ordered Pd3Te0.5Se0.5 (Amm2, #38); r2SCAN meta-GGA; DOS(E_F) (with SOC): 0.46 per eV per atom
Sb2AsP (R3m, #160); r2SCAN+rVV10; DOS(E_F) (with SOC): 0.07 per eV per atom
ordered Ta0.5Nb2.5W2 (P4/mmm, #123); r2SCAN meta-GGA; DOS(E_F) (with SOC): 0.84 per eV per atom; atomization energy per atom with SOC: 6.98 eV atom⁻¹
bismuth manganese selenide BiMn4Se8 (R-3m, #166); r2SCAN+rVV10; DOS(E_F) (with SOC): 0.31 per eV per atom
Ca3Pt2Ag intermetallic (Cmmm, #65); r2SCAN meta-GGA; DOS(E_F) (with SOC): 0.30 per eV per atom
protactinium zirconium bromide PaZrBr5 (P21/m, #11); r2SCAN+rVV10; DOS(E_F) (with SOC): 0.14 per eV per atom
Ti2CrPt2CuAl2 (P-4m2); r2SCAN meta-GGA; DOS(E_F) (with SOC): 0.35 per eV per atom; atomization energy per atom with SOC: 4.97 eV atom⁻¹
Mg5NbIr6 intermetallic (Immm, #71); r2SCAN meta-GGA; DOS(E_F) (with SOC): 0.36 per eV per atom; atomization energy per atom with SOC: 4.91 eV atom⁻¹